1. α-HIO3: DFT-r2SCAN (remark: signs depend on the cell's orientation) SHG coefficient d14 6.63 pm/V
2. Al2SiTe (I-42d): DFT-r2SCAN (remark: signs depend on the cell's orientation) SHG coefficient d14 -60.3 pm/V
3. Ba2Si5N8 (Pmn21, #31): DFT-r2SCAN (remark: signs depend on the cell's orientation) SHG coefficient d31 -2.39 pm/V, SHG coefficient d32 -1.43 pm/V, SHG coefficient d33 -0.25 pm/V
4. beta-ZnP2O6: DFT-r2SCAN (remark: signs depend on the cell's orientation) SHG coefficient d13 0.38 pm/V, SHG coefficient d11 -0.34 pm/V, SHG coefficient d32 0.09 pm/V, SHG coefficient d33 0.07 pm/V, SHG coefficient d31 -0.03 pm/V, SHG coefficient d12 0.00 pm/V